Calculated properties

Crystal	Space group	Method	Mass density [g/cc]	Energy above the convex hull of competing phases [meV per atom]	Energy of cohesion [eV atom⁻¹]	DOS at EF [per eV per atom]
Ba2PdSn	Amm2, #38	r2SCAN	5.73	90	3.53	0.43